Os4O5 (#63) was studied in r²SCAN+rVV10, where its volume of the conventional unit cell (36 atoms) equals 431.9 Å³.
Within SevenNet-l3i5 (machine-learned potential), HfTiCSi (#6) is found to have a volume of the conventional unit cell (8 atoms) of 112.0 Å³ and a volume per atom of 14.00 Å³.
Within DFT (PBEsol), InGa2PAs2 (#44) is found to have a volume of the conventional unit cell (Z = 2) of 281.8 Å³ and a volume per atom of 23.49 Å³.
Within r²SCAN+rVV10, Al(SCN)S (C2/m) is found to have a volume of the conventional unit cell of 388.2 Å³ and a number of formula units Z of 4.
Within HSE06 hybrid DFT, BeHg3S4 (#215) is found to have a volume of the conventional unit cell (8 atoms) of 179.9 Å³ and a volume per atom of 22.49 Å³.
Within MACE-MPA-0 (machine-learned potential), Lu5TiZn6 (#71) is found to have a volume of the conventional unit cell of 485.3 Å³, a number of atoms in the cell of 24 and a volume per atom of 20.22 Å³.
YAlSe3 (#6) was studied in r²SCAN+rVV10, where its volume of the conventional unit cell equals 280.2 Å³, its number of atoms in the cell equals 10 and its volume per atom equals 28.02 Å³.
Within BEEF-vdW, Cs6Au4BrCl (#139) is found to have a volume of the conventional unit cell (24 atoms) of 1058 Å³.
Mn2Pt2SnSb (#160) was studied in DFT (PBE), where its volume of the conventional unit cell (hexagonal axes) equals 368.2 Å³, its number of atoms in the cell equals 18 and its volume per atom equals 20.46 Å³.
chalcopyrite AgGaS2 (#122) was studied in PET-MAD-S 1.6+D3(BJ) (machine-learned potential), where its volume of the conventional unit cell equals 338.5 Å³ and its number of formula units Z equals 4.
Within r2SCAN meta-GGA, Hf2NbN3 (#164) is found to have a volume of the conventional unit cell of 67.98 Å³ and a number of formula units Z of 1.
ScSnS2 (R-3m) was studied in r²SCAN+rVV10, where its volume of the conventional unit cell (hexagonal axes, 12 atoms) equals 283.6 Å³ and its volume per atom equals 23.63 Å³.
Within DFT (PBEsol), Ca3Cu2 (P-3m1) is found to have a volume of the conventional unit cell of 128.6 Å³ and a number of atoms in the cell of 5.
Within r2SCAN meta-GGA, SnPb5C2 (I-4) is found to have a volume of the conventional unit cell (Z = 2) of 444.6 Å³.
H4MgZnO4 (#12) was studied in MACE-MPA-0+D3(BJ) (machine-learned potential), where its volume of the conventional unit cell equals 161.6 Å³ and its number of formula units Z equals 2.
Ag22Cd14Zn8S9 (#115) was studied in r²SCAN+rVV10, where its volume of the conventional unit cell (Z = 1) equals 1003 Å³.
α-Ti was studied in DFT (PBE), where its volume of the conventional unit cell (2 atoms) equals 34.82 Å³ and its volume per atom equals 17.41 Å³.
LaAuAl (#187) was studied in SevenNet-0 (machine-learned potential), where its volume of the conventional unit cell (3 atoms) equals 73.36 Å³ and its volume per atom equals 24.45 Å³.
Within r2SCAN meta-GGA, Sc2GeS (#166) is found to have a volume of the conventional unit cell (hexagonal axes) of 233.7 Å³ and a number of atoms in the cell of 12.
NaNdSe2 (R-3m) was studied in r2SCAN meta-GGA, where its volume of the conventional unit cell (hexagonal axes) equals 326.7 Å³ and its number of atoms in the cell equals 12.
CdZnOS (#129) was studied in DFT (PBEsol), where its volume of the conventional unit cell (Z = 2) equals 130.3 Å³.
Within PET-OMat-S (machine-learned potential), MgSb2 (#11) is found to have a volume of the conventional unit cell (6 atoms) of 163.9 Å³.
In(OH)3 (R-3) was studied in DFT-LDA, where its volume of the conventional unit cell (hexagonal axes) equals 711.5 Å³ and its number of formula units Z equals 12.
Nb5C2N3 (#166) was studied in PET-OMat-S (machine-learned potential), where its volume of the conventional unit cell (hexagonal axes, 30 atoms) equals 337.1 Å³ and its volume per atom equals 11.24 Å³.
TiMoGe4 (#13) was studied in BLYP, where its volume of the conventional unit cell equals 207.0 Å³, its number of atoms in the cell equals 12 and its volume per atom equals 17.25 Å³.
Within MACE-MPA-0 (machine-learned potential), In2GaAlO6 (#187) is found to have a volume of the conventional unit cell of 116.3 Å³ and a number of formula units Z of 1.
cubic AlN (#216) was studied in rev-vdW-DF2, where its volume of the conventional unit cell (Z = 4) equals 84.86 Å³.
Within r2SCAN meta-GGA, Mo2BC (Cmcm) is found to have a volume of the conventional unit cell of 165.3 Å³, a number of formula units Z of 4 and a volume per atom of 10.33 Å³.
Within r2SCAN meta-GGA, Heusler Ni2NbGa is found to have a volume of the conventional unit cell (Z = 4) of 208.8 Å³ and a volume per atom of 13.05 Å³.
Within r2SCAN meta-GGA, Sr8AuZn2 (#2) is found to have a volume of the conventional unit cell of 494.5 Å³, a number of atoms in the cell of 11 and a volume per atom of 44.95 Å³.
KO (P42/mnm) was studied in HSE06 hybrid DFT (remark: doubtful: two programs disagree under PBEsol), where its volume of the conventional unit cell (8 atoms) equals 173.7 Å³.
Within PBE+U, Hg3Ni3B4O12 (#146) is found to have a volume of the conventional unit cell (hexagonal axes, 66 atoms) of 826.3 Å³.